Calculated properties

LiZnAlF₆ (space group P3̄1c) by r²SCAN shifted to the HSE06 gap => RI (long-wavelength limit) 1.41, high-frequency dielectric constant ε_∞ 2.00, RI at 589 nm 1.42, birefringence Δn at long wavelengths 0.023, Δn(589 nm) 0.023, Abbe coefficient 120
Pb(HF₂)₂ (space group Fddd) by r²SCAN shifted to the HSE06 gap => RI (long-wavelength limit) 1.58, high-frequency dielectric constant ε_∞ 2.49, RI at 589 nm 1.59, birefringence Δn at long wavelengths 0.045, Δn(589 nm) 0.045, Abbe coefficient 48
BaLa₂In₂Se₇ (space group Pbam) by r²SCAN+rVV10 shifted to the HSE06 gap => RI (long-wavelength limit) 2.75, high-frequency dielectric constant ε_∞ 7.57, RI at 589 nm 3.08, birefringence Δn at long wavelengths 0.024, Δn(589 nm) 0.075, energy at which direct absorption first reaches 1 per micrometre 1.90 eV
Ho₅V₂O₁₂ (space group P1̄) by r²SCAN+U shifted to the HSE06 gap => RI (long-wavelength limit) 2.27, high-frequency dielectric constant ε_∞ 5.14, birefringence Δn at long wavelengths 0.394, Δn(589 nm) 2.371, energy at which direct absorption first reaches 1 per micrometre 1.80 eV
Rb₂K₃InBr₆ (space group C2/m) by r²SCAN+rVV10 shifted to the HSE06 gap => RI (long-wavelength limit) 1.73, high-frequency dielectric constant ε_∞ 2.99, RI at 589 nm 1.78, birefringence Δn at long wavelengths 0.007, Δn(589 nm) 0.007, Abbe coefficient 22
Ba₂SrHf₂O₇ (space group I4/mmm) by r²SCAN shifted to the HSE06 gap => RI (long-wavelength limit) 1.96, high-frequency dielectric constant ε_∞ 3.84, RI at 589 nm 1.99, birefringence Δn at long wavelengths 0.022, Δn(589 nm) 0.024, Abbe coefficient 41
Bi₂O₂BrCl (space group P4mm) by r²SCAN shifted to the HSE06 gap + spin-orbit coupling => RI (long-wavelength limit) 2.47, high-frequency dielectric constant ε_∞ 6.08, RI at 589 nm 2.61, birefringence Δn at long wavelengths 0.215, Δn(589 nm) 0.252, Abbe coefficient 14
kiddcreekite (Cu₆SnWS₈) by r²SCAN shifted to the HSE06 gap => RI (long-wavelength limit) 2.72, high-frequency dielectric constant ε_∞ 7.38, RI at 589 nm 3.04, energy at which direct absorption first reaches 1 per micrometre 1.62 eV, computed blueshift of the absorption onset from the bandgap 0.01 eV, energy at which direct absorption first reaches 10 per micrometre 2.48 eV
LiTlHPO3 (space group C2) by r²SCAN shifted to the HSE06 gap + spin-orbit coupling => RI (long-wavelength limit) 1.87, high-frequency dielectric constant ε_∞ 3.48, RI at 589 nm 1.91, birefringence Δn at long wavelengths 0.037, Δn(589 nm) 0.047, Abbe coefficient 25
LiCe(CN₂)₂ (space group P2₁/m) by r²SCAN shifted to the HSE06 gap => RI (long-wavelength limit) 1.92, high-frequency dielectric constant ε_∞ 3.70, RI at 589 nm 1.96, birefringence Δn at long wavelengths 0.357, Δn(589 nm) 0.375, Abbe coefficient 38
MgVTeO6 (space group P-31c) by r²SCAN shifted to the HSE06 gap => RI (long-wavelength limit) 2.08, high-frequency dielectric constant ε_∞ 4.33, RI at 589 nm 2.20, birefringence Δn at long wavelengths 0.345, Δn(589 nm) 0.515, Abbe coefficient 7.4
CsYBe₂F₈ (space group R32) by r²SCAN shifted to the HSE06 gap => RI (long-wavelength limit) 1.40, high-frequency dielectric constant ε_∞ 1.95, RI at 589 nm 1.40, birefringence Δn at long wavelengths 0.009, Δn(589 nm) 0.009, Abbe coefficient 100
Cs2Li4BiSb (space group Pmm2) by r²SCAN+rVV10 shifted to the HSE06 gap => RI (long-wavelength limit) 2.55, high-frequency dielectric constant ε_∞ 6.49, RI at 589 nm 3.21, birefringence Δn at long wavelengths 0.043, Δn(589 nm) 0.309, energy at which direct absorption first reaches 1 per micrometre 1.78 eV
Ba3EuBr4F4 (space group P4mm) by r²SCAN+rVV10 shifted to the HSE06 gap => RI (long-wavelength limit) 1.74, high-frequency dielectric constant ε_∞ 3.01, RI at 589 nm 1.76, birefringence Δn at long wavelengths 0.014, Δn(589 nm) 0.015, Abbe coefficient 48
RbAgZrTe₂S (space group P2₁/m) by r²SCAN+rVV10 shifted to the HSE06 gap => RI (long-wavelength limit) 2.96, high-frequency dielectric constant ε_∞ 8.78, RI at 589 nm 3.51, birefringence Δn at long wavelengths 0.434, Δn(589 nm) 0.702, energy at which direct absorption first reaches 1 per micrometre 0.88 eV
Cs₂Li₂TiO₄ (space group P1̄) by r²SCAN shifted to the HSE06 gap => RI (long-wavelength limit) 1.79, high-frequency dielectric constant ε_∞ 3.20, RI at 589 nm 1.82, birefringence Δn at long wavelengths 0.040, Δn(589 nm) 0.043, Abbe coefficient 39
strontium boroarsenate (SrBAsO₅) (space group P3₁21) by r²SCAN shifted to the HSE06 gap => RI (long-wavelength limit) 1.69, high-frequency dielectric constant ε_∞ 2.87, RI at 589 nm 1.71, birefringence Δn at long wavelengths 0.033, Δn(589 nm) 0.034, Abbe coefficient 65
Cs₂AgYF₆ (space group Fm3̄m) by r²SCAN shifted to the HSE06 gap => RI (long-wavelength limit) 1.54, high-frequency dielectric constant ε_∞ 2.36, RI at 589 nm 1.55, Abbe coefficient 78, energy at which direct absorption first reaches 1 per micrometre 6.28 eV, computed blueshift of the absorption onset from the bandgap 0.97 eV
Tl₂GaF₅ (space group Cmcm) by r²SCAN shifted to the HSE06 gap => RI (long-wavelength limit) 1.68, high-frequency dielectric constant ε_∞ 2.83, RI at 589 nm 1.71, birefringence Δn at long wavelengths 0.024, Δn(589 nm) 0.027, Abbe coefficient 33
KSrZnF6 (space group Imma) by r²SCAN shifted to the HSE06 gap => RI (long-wavelength limit) 1.73, high-frequency dielectric constant ε_∞ 2.98, RI at 589 nm 2.32, birefringence Δn at long wavelengths 0.480, Δn(589 nm) 1.260, energy at which direct absorption first reaches 1 per micrometre 2.04 eV
Ba4Ta2O9 (space group P63/m) by r²SCAN shifted to the HSE06 gap => RI (long-wavelength limit) 1.90, high-frequency dielectric constant ε_∞ 3.62, RI at 589 nm 1.94, birefringence Δn at long wavelengths 0.064, Δn(589 nm) 0.068, Abbe coefficient 40
CaZnPF (space group P4/nmm) by r²SCAN shifted to the HSE06 gap => RI (long-wavelength limit) 2.61, high-frequency dielectric constant ε_∞ 6.79, RI at 589 nm 2.81, birefringence Δn at long wavelengths 0.198, Δn(589 nm) 0.278, energy at which direct absorption first reaches 1 per micrometre 3.35 eV
Na₂Hg(HF₂)F₄ (space group Pnnm) by r²SCAN shifted to the HSE06 gap => RI (long-wavelength limit) 1.57, high-frequency dielectric constant ε_∞ 2.46, RI at 589 nm 1.61, birefringence Δn at long wavelengths 0.143, Δn(589 nm) 0.179, energy at which direct absorption first reaches 1 per micrometre 3.46 eV
CoInCl₆ (space group C2) by r²SCAN+U+rVV10 shifted to the HSE06 gap => RI (long-wavelength limit) 1.98, high-frequency dielectric constant ε_∞ 3.93, RI at 589 nm 2.06, birefringence Δn at long wavelengths 0.056, Δn(589 nm) 0.064, Abbe coefficient 16